First-principles data

With r²SCAN, we obtain for FeNi4Pt (space group C2/m) a unit-cell volume of 139.7 Å³ and a number of atoms in the cell of 12.
Calculations on PdPt7Si4 (space group I-42m) with PET-OMat-S (machine-learned potential) yield a volume of the conventional unit cell of 377.4 Å³ and a number of formula units Z of 2.
Calculations on Cd3ZnTeS3 (space group Pmm2) with Stillinger-Weber (force field) yield a volume of the conventional unit cell of 205.3 Å³ and a number of atoms in the cell of 8.
Calculations on CoNiCuAl (space group F-43m) with r²SCAN yield a volume of the unit cell (16 atoms) of 183.5 Å³.
With r2SCAN+rVV10, we obtain for NaOH (sodium hydroxide) (space group P213) a volume of the unit cell of 118.1 Å³ and a number of formula units Z of 4.
Calculations on B1-molybdenum mononitride (space group Fm-3m) with SevenNet-l3i5 (machine-learned potential) yield a unit cell volume (Z = 4) of 82.73 Å³.
With GGA-PBE, we obtain for In3GaSb2As2 (space group P3m1) a conventional cell volume of 256.6 Å³, a number of atoms in the cell of 8 and a volume per atom of 32.07 Å³.
Calculations on SnPO3F3 (space group P2/c) with r2SCAN+rVV10 yield a volume of the conventional unit cell of 221.1 Å³ and a number of formula units Z of 2.
With GGA-PBEsol, we obtain for wurtzite FeN (space group P63mc) a volume of the unit cell (Z = 2) of 36.64 Å³.
Calculations on MgTe (magnesium telluride) (space group R3m) with r²SCAN yield a unit cell volume (hexagonal axes) of 607.2 Å³ and a number of atoms in the cell of 18.
With SevenNet-l3i5 (machine-learned potential), we obtain for NiCu (space group Pmma) a cell volume V of 45.09 Å³ and a number of atoms in the cell of 4.
Calculations on Pb2SSe (space group P4/mmm) with MACE-MPA-0 (machine-learned potential) yield a unit cell volume of 115.3 Å³ and a number of atoms in the cell of 4.
With MACE-MPA-0 (machine-learned potential), we obtain for Sn2Nb2O7 (space group C2/m) a conventional cell volume (22 atoms) of 330.2 Å³ and a volume per atom of 15.01 Å³.
Calculations on CsCu2NbTe4 (space group Ama2) with r2SCAN+rVV10 yield a volume of the conventional unit cell of 1023 Å³ and a number of atoms in the cell of 32.
With r²SCAN, we obtain for Ta2Ti2Mo5 (space group Fmm2) a unit-cell volume of 584.9 Å³ and a number of formula units Z of 4.
Calculations on Li3In (space group Fm-3m) with GGA-PBE yield a unit cell volume (Z = 4) of 293.5 Å³ and a volume per atom of 18.34 Å³.
Calculations on AgMg2GaO4 (space group I-42m) with MACE-MPA-0 (machine-learned potential) yield a unit cell volume of 209.2 Å³ and a number of atoms in the cell of 16.
Calculations on Li2Zr3N4 (space group R3m) with r²SCAN yield a volume of the conventional unit cell (hexagonal axes, 27 atoms) of 298.6 Å³ and a volume per atom of 11.06 Å³.
Calculations on CaPb2WO6 (space group C2/m) with OFR2 yield a unit cell volume (Z = 2) of 281.4 Å³.
Calculations on TaAlB (space group Cmcm) with GGA-PBEsol yield a unit cell volume of 148.3 Å³ and a number of atoms in the cell of 12.
With MACE-MPA-0 (machine-learned potential), we obtain for PdNiGe2 (space group Pmn21) a conventional cell volume (Z = 2) of 121.2 Å³.
With r2SCAN+rVV10, we obtain for KAg(NO3)2 (potassium silver nitrate) (space group R-3) a unit cell volume (hexagonal axes, Z = 3) of 431.4 Å³.
With PET-MAD-S 1.6 (machine-learned potential), we obtain for Sn2GeSi (space group P-4m2) a volume of the unit cell of 112.6 Å³ and a number of formula units Z of 1.
With optPBE-vdW, we obtain for Pt2Al (space group I4/mmm) a unit-cell volume (Z = 2) of 90.61 Å³.